DFT results

crystal & symmetry & theory & result \\
\hline
TaNi & Cmcm & r2SCAN+rVV10 & conventional cell volume (Z = 4) 113.3 Å³ \\
ZrHfLaNaO6 & I-4 & r2SCAN meta-GGA & conventional cell volume 267.3 Å³; number of formula units Z 2 \\
Zr5TiN6 & C2/m & PET-MAD-S 1.6 (machine-learned potential) & conventional cell volume (Z = 2) 282.6 Å³ \\
NiPtSi2 & P4mm & DFT-LDA & conventional cell volume 51.06 Å³; number of formula units Z 1; volume per atom 12.76 Å³ \\
CsBrF2 & P6_3/mmc & DFT (PBEsol) & conventional cell volume (8 atoms) 245.4 Å³ \\
Al6ScCa & P4/mmm & DFT (PBEsol) & conventional cell volume 144.2 Å³; number of formula units Z 1 \\
chromium monoselenide & P4/nmm & r2SCAN meta-GGA & conventional cell volume 91.12 Å³; number of formula units Z 2 \\
Sb2TeSe2 & R-3m & r2SCAN+rVV10 & conventional cell volume (hexagonal axes) 433.8 Å³; number of atoms in the cell 15 \\
CuNaS2 & Pnnm & r2SCAN meta-GGA & conventional cell volume (8 atoms) 157.5 Å³ \\
defect chalcopyrite mercury selenogallate & - & r2SCAN meta-GGA & conventional cell volume 366.2 Å³; number of atoms in the cell 14 \\
ZnInCaSi2 & I-4m2 & DFT-LDA & conventional cell volume (10 atoms) 199.4 Å³; volume per atom 19.94 Å³ \\
Cu3OsO6 & Ia-3 & r2SCAN+U & conventional cell volume (80 atoms) 858.4 Å³ \\
WCoAs2 & P6_3/mmc & r2SCAN-L & conventional cell volume (8 atoms) 120.6 Å³ \\
FeSi4P4 & P1 & r2SCAN meta-GGA & conventional cell volume (Z = 1) 143.2 Å³ \\
Ir4CaBa5O18 & P1 & r2SCAN meta-GGA & conventional cell volume 405.2 Å³; number of formula units Z 1 \\
Cu2TiP & I4_1/amd & r2SCAN meta-GGA & conventional cell volume (Z = 8) 406.7 Å³ \\